DFT results

| Formula | Symmetry | Theory | Result |
|---|---|---|---|
| rhombohedral GdAuAl4Ge2 (gadolinium gold aluminum germanide) | #166 | DFT (r2SCAN) | volume of the unit cell (hexagonal axes, 24 atoms) 478.3 Å³; volume per atom 19.93 Å³ |
| In4P3As | R3m | GFN1-xTB (tight binding) | volume of the unit cell (hexagonal axes) 646.2 Å³; number of formula units Z 3 |
| hexagonal Ta-Al compound TaAl5 | #182 | DFT (PBE) | volume of the unit cell 195.9 Å³; number of formula units Z 2 |
| hexagonal BeZnS2 (beryllium zinc sulfide) | #187 | DFT (LDA) | volume of the unit cell (4 atoms) 66.77 Å³; volume per atom 16.69 Å³ |
| orthorhombic HfTiGa2Sb2 (hafnium titanium gallium antimonide) | #74 | PET-OMat-S (machine-learned potential) | volume of the unit cell (24 atoms) 495.5 Å³; volume per atom 20.64 Å³ |
| NbVAg8 | Cmmm | DFT (PBEsol) | volume of the unit cell (Z = 2) 325.9 Å³ |
| cubic Sr-Sn compound SrSn3 | #221 | r²SCAN+rVV10 | volume of the unit cell 111.7 Å³; number of formula units Z 1; volume per atom 27.93 Å³ |
| AlInSi2S6 | Cm | r²SCAN+D3(BJ) | volume of the unit cell (20 atoms) 416.1 Å³ |
| cubic FrRb2As (francium rubidium arsenide) | #225 | DFT (r2SCAN) | volume of the unit cell (Z = 4) 649.0 Å³; volume per atom 40.56 Å³ |
| M'-type dysprosium orthotantalate | - | DFT (r2SCAN) | volume of the unit cell (12 atoms) 146.4 Å³; volume per atom 12.20 Å³ |
| La6MgIn | P-6m2 | DFT (r2SCAN) | volume of the unit cell (Z = 1) 267.8 Å³ |
| cubic rubidium calcium hydride (RbCaH3) | #221 | hybrid DFT (HSE06) | volume of the unit cell 92.76 Å³; number of formula units Z 1 |
| orthorhombic Na-Mg-Ga compound NaMg4Ga | #51 | DFT (r2SCAN) | volume of the unit cell 291.5 Å³; number of formula units Z 2 |
| rhombohedral Li7NbO6 (lithium niobium oxide) | #146 | r²SCAN+rVV10 | volume of the unit cell (hexagonal axes) 382.6 Å³; number of atoms in the cell 42; volume per atom 9.110 Å³ |
| Mg2Sn2Se3Te | Cm | PET-OMat-S (machine-learned potential) | volume of the unit cell (16 atoms) 418.6 Å³ |
| orthorhombic Nb-V-Pt compound NbVPt8 | #65 | DFT (PBEsol) | volume of the unit cell (20 atoms) 299.2 Å³; volume per atom 14.96 Å³ |
| monoclinic In2Ga2Se3Te | #6 | MACE-MPA-0+D3(BJ) (machine-learned potential) | volume of the unit cell (8 atoms) 226.4 Å³ |
| Al4SiGe3P4 | Cm | MACE-MPA-0+D3(BJ) (machine-learned potential) | volume of the unit cell 501.6 Å³; number of atoms in the cell 24 |
| rock-salt YTe | Fm-3m | DFT (r2SCAN) | volume of the unit cell (8 atoms) 234.3 Å³ |
| cubic PdAg3N (palladium silver nitride) | #221 | hybrid DFT (HSE06) | volume of the unit cell (Z = 1) 76.96 Å³; volume per atom 15.39 Å³ |
| FeTaO4 | P2/c | hybrid DFT (HSE06) | volume of the unit cell 148.0 Å³; number of atoms in the cell 12 |
| tetragonal SrMnSi2 (strontium manganese silicide) | #139 | DFT (PBE) | volume of the unit cell (16 atoms) 341.6 Å³ |
| rhombohedral Cu2Ni3Ge2 (copper nickel germanide) | #166 | DFT (PBEsol) | volume of the unit cell (hexagonal axes) 250.9 Å³; number of atoms in the cell 21 |
| rhombohedral NaNCO | #160 | r²SCAN+rVV10 | volume of the unit cell (hexagonal axes, 12 atoms) 160.5 Å³ |